Simulation summary

AgCr2O8Y (I-4, No. 82)
functional: DFT-r2SCAN
silver electric field gradient (Vzz): -1.66 ×10²¹ V/m²
Ag quadrupolar asymmetry parameter ηQ: 0.00
yttrium electric field gradient (Vzz): -4.27 ×10²¹ V/m²
Y quadrupolar asymmetry parameter ηQ: 0.00

CoGa4LaRh2 (R-3m, No. 166)
functional: DFT-r2SCAN
lanthanum electric field gradient (Vzz): 4.27 ×10²¹ V/m²
La quadrupolar asymmetry parameter ηQ: 0.07
unsigned quadrupole coupling constant (QCC) of La: 21.3 MHz
frequency of the uppermost La NQR line: 4.56 MHz
cobalt electric field gradient (Vzz): -1.24 ×10²¹ V/m²
Co quadrupolar asymmetry parameter ηQ: 0.10

MgPd7Si2 (I4/mmm)
functional: DFT-r2SCAN
magnesium electric field gradient (Vzz): 0.00 ×10²¹ V/m²
silicon electric field gradient (Vzz): 0.21 ×10²¹ V/m²
Si quadrupolar asymmetry parameter ηQ: 0.00

KCaGeCl5 (C2/c)
functional: r²SCAN+rVV10
potassium electric field gradient (Vzz): 1.43 ×10²¹ V/m²
K quadrupolar asymmetry parameter ηQ: 0.13
unsigned quadrupole coupling constant (QCC) of K: 2.08 MHz
frequency of the uppermost K NQR line: 1.04 MHz
calcium electric field gradient (Vzz): 2.26 ×10²¹ V/m²
Ca quadrupolar asymmetry parameter ηQ: 0.49

Au2CLa6N (P2_1/c, No. 14)
functional: DFT-r2SCAN
carbon electric field gradient (Vzz): -0.37 ×10²¹ V/m²
C quadrupolar asymmetry parameter ηQ: 0.70
nitrogen electric field gradient (Vzz): -0.64 ×10²¹ V/m²
N quadrupolar asymmetry parameter ηQ: 0.22
unsigned quadrupole coupling constant (QCC) of N: 0.317 MHz
frequency of the uppermost N NQR line: 0.255 MHz

AgCuS3Zr (Pnma, No. 62)
functional: DFT-r2SCAN
zirconium electric field gradient (Vzz): 2.21 ×10²¹ V/m²
Zr quadrupolar asymmetry parameter ηQ: 0.80
unsigned quadrupole coupling constant (QCC) of Zr: 9.41 MHz
frequency of the uppermost Zr NQR line: 2.57 MHz

Ba3Au3Zn2 (Cmcm)
functional: DFT-r2SCAN
zinc electric field gradient (Vzz): 6.68 ×10²¹ V/m²
Zn quadrupolar asymmetry parameter ηQ: 0.10
unsigned quadrupole coupling constant (QCC) of Zn: 19.7 MHz
frequency of the uppermost Zn NQR line: 5.90 MHz

BaN3Zr2 (Immm, No. 71)
functional: DFT-r2SCAN
barium electric field gradient (Vzz): 12.5 ×10²¹ V/m²
Ba quadrupolar asymmetry parameter ηQ: 0.39
unsigned quadrupole coupling constant (QCC) of Ba: 71.4 MHz
frequency of the uppermost Ba NQR line: 36.6 MHz
zirconium electric field gradient (Vzz): 2.39 ×10²¹ V/m²
Zr quadrupolar asymmetry parameter ηQ: 0.78

PbHoInBr6 (P-31c)
functional: r²SCAN+rVV10
bromine electric field gradient (Vzz): -12.0 ×10²¹ V/m²
Br quadrupolar asymmetry parameter ηQ: 0.24
unsigned quadrupole coupling constant (QCC) of Br: 89.3 MHz
frequency of the uppermost Br NQR line: 45.1 MHz

Br4I2K2Ta (P-1, No. 2)
functional: r²SCAN+rVV10
potassium electric field gradient (Vzz): -0.28 ×10²¹ V/m²
K quadrupolar asymmetry parameter ηQ: 0.92
unsigned quadrupole coupling constant (QCC) of K: 0.415 MHz
frequency of the uppermost K NQR line: 0.235 MHz
tantalum electric field gradient (Vzz): 19.3 ×10²¹ V/m²
Ta quadrupolar asymmetry parameter ηQ: 0.61

AcCeK2Te4 (P2/m, No. 10)
functional: r²SCAN+rVV10
actinium electric field gradient (Vzz): 5.24 ×10²¹ V/m²
Ac quadrupolar asymmetry parameter ηQ: 0.46

Al3La3MnSi2 (P-62m, No. 189)
functional: DFT-r2SCAN
silicon electric field gradient (Vzz): -4.64 ×10²¹ V/m²
Si quadrupolar asymmetry parameter ηQ: 0.00

CuIn3P2S2 (P-4m2)
functional: DFT-r2SCAN
copper electric field gradient (Vzz): 0.90 ×10²¹ V/m²
Cu quadrupolar asymmetry parameter ηQ: 0.00
unsigned quadrupole coupling constant (QCC) of Cu: 4.80 MHz
frequency of the uppermost Cu NQR line: 2.40 MHz
phosphorus electric field gradient (Vzz): 0.83 ×10²¹ V/m²
P quadrupolar asymmetry parameter ηQ: 0.33

MnPt12Cu3 (P4/mmm)
functional: DFT-r2SCAN
manganese electric field gradient (Vzz): -0.33 ×10²¹ V/m²
Mn quadrupolar asymmetry parameter ηQ: 0.00
unsigned quadrupole coupling constant (QCC) of Mn: 2.64 MHz
frequency of the uppermost Mn NQR line: 0.792 MHz

FeMnRu2 (P4/mmm, No. 123)
functional: DFT-r2SCAN
ruthenium electric field gradient (Vzz): 1.02 ×10²¹ V/m²
Ru quadrupolar asymmetry parameter ηQ: 0.05
unsigned quadrupole coupling constant (QCC) of Ru: 11.4 MHz
frequency of the uppermost Ru NQR line: 3.42 MHz

FePt2 (I4/mmm, No. 139)
functional: DFT-r2SCAN
iron electric field gradient (Vzz): 2.09 ×10²¹ V/m²
Fe quadrupolar asymmetry parameter ηQ: 0.00

As2RaZn2 (I4/mmm, No. 139)
functional: DFT-r2SCAN
radium electric field gradient (Vzz): -6.36 ×10²¹ V/m²
Ra quadrupolar asymmetry parameter ηQ: 0.00
zinc electric field gradient (Vzz): -0.36 ×10²¹ V/m²
Zn quadrupolar asymmetry parameter ηQ: 0.00
unsigned quadrupole coupling constant (QCC) of Zn: 1.06 MHz
frequency of the uppermost Zn NQR line: 0.319 MHz

SrNiPdGe2 (I-4m2)
functional: DFT-r2SCAN
germanium electric field gradient (Vzz): 8.01 ×10²¹ V/m²
Ge quadrupolar asymmetry parameter ηQ: 0.19
unsigned quadrupole coupling constant (QCC) of Ge: 38.0 MHz
frequency of the uppermost Ge NQR line: 6.31 MHz

InO8Te2V (P2_1/c, No. 14)
functional: r²SCAN+rVV10
indium electric field gradient (Vzz): -3.59 ×10²¹ V/m²
In quadrupolar asymmetry parameter ηQ: 0.84
unsigned quadrupole coupling constant (QCC) of In: 67.1 MHz
frequency of the uppermost In NQR line: 10.5 MHz
vanadium electric field gradient (Vzz): 2.68 ×10²¹ V/m²
V quadrupolar asymmetry parameter ηQ: 0.98

Au4In3SnSr2 (P-4m2, No. 115)
functional: DFT-r2SCAN
strontium electric field gradient (Vzz): 1.14 ×10²¹ V/m²
Sr quadrupolar asymmetry parameter ηQ: 0.52
unsigned quadrupole coupling constant (QCC) of Sr: 8.44 MHz
frequency of the uppermost Sr NQR line: 1.38 MHz
tin electric field gradient (Vzz): -8.95 ×10²¹ V/m²
Sn quadrupolar asymmetry parameter ηQ: 0.00

Ce2Na3S6Th (C2/m, No. 12)
functional: DFT-r2SCAN
thorium electric field gradient (Vzz): 5.72 ×10²¹ V/m²
Th quadrupolar asymmetry parameter ηQ: 0.20
unsigned quadrupole coupling constant (QCC) of Th: 430 MHz
frequency of the uppermost Th NQR line: 128 MHz

CuIrLa2Sn4 (Amm2, No. 38)
functional: DFT-r2SCAN
copper electric field gradient (Vzz): -0.56 ×10²¹ V/m²
unsigned quadrupole coupling constant (QCC) of Cu: 2.98 MHz
frequency of the uppermost Cu NQR line: 1.57 MHz

NiSe3Si (C2/m, No. 12)
functional: r²SCAN+rVV10
nickel electric field gradient (Vzz): -13.2 ×10²¹ V/m²
Ni quadrupolar asymmetry parameter ηQ: 0.02
unsigned quadrupole coupling constant (QCC) of Ni: 51.7 MHz
frequency of the uppermost Ni NQR line: 25.8 MHz
silicon electric field gradient (Vzz): -0.76 ×10²¹ V/m²
Si quadrupolar asymmetry parameter ηQ: 0.16

Se2Ta (P6_3mc, No. 186)
functional: r²SCAN+rVV10
tantalum electric field gradient (Vzz): -17.6 ×10²¹ V/m²
Ta quadrupolar asymmetry parameter ηQ: 0.01
unsigned quadrupole coupling constant (QCC) of Ta: 1353 MHz
frequency of the uppermost Ta NQR line: 290 MHz